r2SCAN run on MoCoP [P-62m] (remark: doubtful) finished: phonon-limited basal-plane resistivity at 300 K = 70.59 micro-ohm cm, phonon-limited resistivity along the c axis at 300 K = 75.80 micro-ohm cm, electron-phonon interaction constant lambda = 0.327, electron mean free path λ (300 K) = 3.311 nm
r2SCAN run on tetragonal PdAuSn₄ [#123] finished: phonon-limited basal-plane resistivity at 300 K = 16.79 micro-ohm cm, phonon-limited resistivity along the c axis at 300 K = 16.24 micro-ohm cm, electron-phonon interaction constant lambda = 0.631, electron mean free path λ (300 K) = 7.282 nm
r2SCAN run on Rh3Cu [P4/mmm] finished: phonon-limited basal-plane resistivity at 300 K = 6.073 micro-ohm cm, phonon-limited resistivity along the c axis at 300 K = 7.636 micro-ohm cm, electron-phonon interaction constant lambda = 0.227, electron mean free path λ (300 K) = 10.50 nm
r2SCAN run on RuPd [R-3m] (remark: doubtful) finished: phonon-limited basal-plane resistivity at 300 K = 19.16 micro-ohm cm, phonon-limited resistivity along the c axis at 300 K = 13.54 micro-ohm cm, electron-phonon interaction constant lambda = 0.693, electron mean free path λ (300 K) = 3.423 nm
PBEsol run on trigonal WMo₅ [#164] finished: phonon-limited basal-plane resistivity at 300 K = 5.672 micro-ohm cm, phonon-limited resistivity along the c axis at 300 K = 5.561 micro-ohm cm, electron-phonon interaction constant lambda = 0.399, electron mean free path λ (300 K) = 12.71 nm
PBEsol run on BaZrCu [P4/nmm], on the lattice of BaZrPt finished: phonon-limited basal-plane resistivity at 300 K = 75.76 micro-ohm cm, phonon-limited resistivity along the c axis at 300 K = 169.1 micro-ohm cm, electron-phonon interaction constant lambda = 0.820, electron mean free path λ (300 K) = 1.821 nm